| Crystal | Symmetry | Functional | Result |
|---|---|---|---|
| CNa$_{4}$O$_{4}$ | I-42m | r2SCAN meta-GGA | unit cell volume 257.0 Å³; number of formula units Z 2 |
| Si4C3Ge | I-42m | vdW-DF-cx | unit cell volume 205.5 Å³; number of atoms in the cell 16 |
| CoPt3 | I4/mmm | EAM (force field) | unit-cell volume (8 atoms) 111.5 Å³ |
| BaSrTi$_{2}$O$_{6}$ (BST 50/50) | P4/mmm | DFT (PBE) | unit cell volume (10 atoms) 126.7 Å³ |
| S$_{5}$Se$_{2}$Sn$_{7}$ | R-3m | DFT (PBEsol) | unit-cell volume (hexagonal axes) 1024 Å³; number of formula units Z 3; volume per atom 24.38 Å³ |
| NaCaMnO4 | Pnma | r²SCAN+U | cell volume V 392.8 Å³; number of formula units Z 4 |
| AuCu$_{3}$ | R-3m | DFT (PBEsol) | unit-cell volume (hexagonal axes, 12 atoms) 157.7 Å³ |
| Ag$_{2}$GaInSe$_{4}$ | I-4 | HSE06+D3 | conventional cell volume 406.7 Å³; number of formula units Z 2 |
| Se$_{2}$SnSr | P4/mmm | DFT (PBEsol) | cell volume (4 atoms) 112.6 Å³ |
| BiClF$_{10}$S$_{2}$Sr$_{6}$ | I4mm | r²SCAN+rVV10 | conventional cell volume (Z = 2) 732.8 Å³ |
| Co$_{6}$LuScTi$_{4}$ | I4/mmm | MACE-MPA-0 (machine-learned potential) | unit cell volume 341.4 Å³; number of atoms in the cell 24; volume per atom 14.22 Å³ |
| Zn3(BO3)2 | Pnnm | r2SCAN meta-GGA | cell volume V (Z = 2) 208.3 Å³ |
| CsCuNiP$_{2}$ | P4/nmm | r2SCAN meta-GGA | volume of the conventional unit cell 215.8 Å³; number of atoms in the cell 10 |
| triclinic cupric tungstate | - | PET-OMAD-S (machine-learned potential) | unit-cell volume (Z = 2) 132.3 Å³; volume per atom 11.02 Å³ |
| N$_{3}$NbTa$_{2}$ | P3 | DFT (PBEsol) | unit cell volume (Z = 2) 134.9 Å³; volume per atom 11.24 Å³ |
| WIr2Al | P4/mmm | PET-MAD-S 1.6 (machine-learned potential) | unit cell volume (Z = 1) 56.97 Å³; volume per atom 14.24 Å³ |
| fcc molybdenum | - | DFT-LDA | volume of the conventional unit cell 60.73 Å³; number of atoms in the cell 4; volume per atom 15.18 Å³ |
| Al$_{5}$Co$_{2}$CuMnPt | Pm | PET-OMat-S (machine-learned potential) | cell volume 128.3 Å³; number of atoms in the cell 10 |
| SnBi4S7 | P-3m1 | DFT-LDA | conventional cell volume (Z = 1) 292.7 Å³ |
| Al$_{4}$Cu$_{2}$IrNi$_{3}$ | P3m1 | PET-OMat-S (machine-learned potential) | cell volume (Z = 1) 139.2 Å³; volume per atom 13.92 Å³ |
| MgAu5As | P4/mmm | r2SCAN meta-GGA | volume of the unit cell 130.1 Å³; number of atoms in the cell 7; volume per atom 18.58 Å³ |
| Ni$_{3}$Sn$_{4}$ | P-3m1 | PET-OMat-S (machine-learned potential) | conventional cell volume (Z = 1) 135.6 Å³ |
| Y12Ni6In | Im-3 | r2SCAN meta-GGA | unit-cell volume (Z = 2) 921.9 Å³; volume per atom 24.26 Å³ |
| U2NpO6 | P-3m1 | r²SCAN+U | unit cell volume 122.5 Å³; number of atoms in the cell 9 |